Within DFT-r2SCAN, W3Cr (space group Fm-3m) is found to have a N_5d(EF) of W in states/(eV·W atom) of 0.22 and a N_3d(EF) of Cr in states/(eV·Cr atom) of 0.48. Within DFT-r2SCAN, YRh6Sb4 (space group P-6m2) is found to have a N_4d(EF) of Y in states/(eV·Y atom) of 0.47, a N_4d(EF) of Rh in states/(eV·Rh atom) of 0.60, a N_5s(EF) of Sb in states/(eV·Sb atom) of 0.018 and a N_5p(EF) of Sb in states/(eV·Sb atom) of 0.26.